formula  space group  functional  result
AlBP2  P3m1, trigonal  r2SCAN meta-GGA  conventional cell volume (Z = 3) 191.2 Å³
La2PtAgZn4  Amm2, orthorhombic  r2SCAN+SOC  unit cell volume 322.3 Å³; number of formula units Z 2; volume per atom 20.14 Å³
Cd5ZnO6  P-4m2, tetragonal  mBEEF  cell volume V 233.2 Å³; number of atoms in the cell 12
Hf2VAu  P4/nmm  r2SCAN meta-GGA  conventional cell volume 745.2 Å³; number of formula units Z 10
NaLiWCl6  P-31c, trigonal  r2SCAN+U  unit cell volume 427.5 Å³; number of atoms in the cell 18; volume per atom 23.75 Å³
Fe2AsP3  Pm, monoclinic  r2SCAN meta-GGA  unit-cell volume 79.08 Å³; number of formula units Z 1
RhSn2  I4/mcm, tetragonal  PBE+D3  unit cell volume (Z = 4) 234.2 Å³
TlLaSe2  I4_1/amd, tetragonal  HSEsol  unit cell volume (Z = 4) 480.6 Å³; volume per atom 30.04 Å³
Zn2GeS4  I-42m, tetragonal  HSEsol  conventional cell volume (14 atoms) 291.1 Å³
Mg5ZnSe3Te3  P3m1  PET-MAD-S 1.6 (machine-learned potential)  cell volume (Z = 1) 349.4 Å³
Mg3Ta6O11  P-3m1, trigonal  r2SCAN meta-GGA  unit-cell volume (20 atoms) 236.2 Å³
Cu4Ni2Sn3Sb3  R32, rhombohedral  r2SCAN meta-GGA  cell volume (hexagonal axes, 36 atoms) 655.0 Å³
Pb2SbPO6  Fm-3m  DFT (PBE)  unit-cell volume (40 atoms) 519.4 Å³
SnZrVS6  P3m1  rev-vdW-DF2  cell volume 187.8 Å³; number of formula units Z 1
CsK4LiBi2  P3m1, trigonal  r2SCAN meta-GGA  unit cell volume 353.8 Å³; number of formula units Z 1
RbMnGeO4  Pna21  PBE+U  volume of the conventional unit cell 459.8 Å³; number of formula units Z 4